Calculated properties

Crystal	Space group	Theory	Remark	Result
In4(P2S6)3	P21/c	r2SCAN+rVV10	-	volume of the conventional unit cell 1258 Å³; number of atoms in the cell 56
Cu3AgRu2	Amm2, no. 38	r2SCAN	-	volume of the conventional unit cell 160.7 Å³; number of formula units Z 2
CrP4	Immm, no. 71	PBEsol	-	volume of the conventional unit cell (Z = 2) 158.9 Å³
Ba2SrTi3O9	P3m1	rigid-ion Morse (force field)	doubtful	volume of the conventional unit cell 188.7 Å³; number of formula units Z 1; volume per atom 12.58 Å³
Cd4S2SeTe	C2, no. 5	Stillinger-Weber (force field)	-	volume of the conventional unit cell 885.1 Å³; number of formula units Z 4; volume per atom 27.66 Å³
Hf2NTe	Pmm2, no. 25	vdW-DF2	-	volume of the conventional unit cell (4 atoms) 78.62 Å³
NaAg3F4	Pm-3m	PBEsol	-	volume of the conventional unit cell (Z = 1) 114.9 Å³
ZnCs2O2	Ibam, no. 72	r2SCAN+rVV10	-	volume of the conventional unit cell 435.2 Å³; number of atoms in the cell 20
Sc3PbTe6	R-3, no. 148	r2SCAN	-	volume of the conventional unit cell (hexagonal axes, 60 atoms) 1925 Å³; volume per atom 32.08 Å³
WMoN2	P-6m2	PET-OMat-S (machine-learned potential)	-	volume of the conventional unit cell 162.0 Å³; number of formula units Z 4
NbTaTi2Ge2	P-4m2, no. 115	revTPSS	-	volume of the conventional unit cell (6 atoms) 101.1 Å³
PtF2	Pbca	r2SCAN	-	volume of the conventional unit cell 159.8 Å³; number of formula units Z 4
ZnAuLaAs2	P3m1, no. 156	r2SCAN	-	volume of the conventional unit cell (5 atoms) 114.0 Å³
Ca2CdUS6	R3	r2SCAN+rVV10	-	volume of the conventional unit cell (hexagonal axes) 730.8 Å³; number of atoms in the cell 30; volume per atom 24.36 Å³
PtCoO3	Cmmm, no. 65	PBEsol	-	volume of the conventional unit cell (20 atoms) 207.7 Å³
Cr2MnBiO8	Cmmm, no. 65	r2SCAN+U	-	volume of the conventional unit cell 252.7 Å³; number of atoms in the cell 24
TiSbO5C	Cmcm, no. 63	r2SCAN+U+rVV10	-	volume of the conventional unit cell 456.0 Å³; number of atoms in the cell 32
C14 Laves phase Fe2Ti	-	PET-OMat-S (machine-learned potential)	-	volume of the conventional unit cell 152.1 Å³; number of atoms in the cell 12
InAg3Ba3	Cmcm, no. 63	r2SCAN	-	volume of the conventional unit cell (28 atoms) 924.0 Å³; volume per atom 33.00 Å³
SrLi2Se2	I41/amd	r2SCAN	-	volume of the conventional unit cell (Z = 4) 514.4 Å³; volume per atom 25.72 Å³
V3GeC	Cmcm, no. 63	r2SCAN	-	volume of the conventional unit cell (Z = 4) 237.8 Å³
ZrSSe	I212121	MACE-MPA-0+D3(BJ) (machine-learned potential)	doubtful: it relaxed to a cell whose proportions differ from the given one's by over 8%	volume of the conventional unit cell 350.9 Å³; number of atoms in the cell 12
TiO2	Cmmm	r2SCAN	-	volume of the conventional unit cell (138 atoms) 1506 Å³; volume per atom 10.91 Å³
SnCu8Sr15O24	P1, no. 1	r2SCAN+U	-	volume of the conventional unit cell 697.4 Å³; number of atoms in the cell 48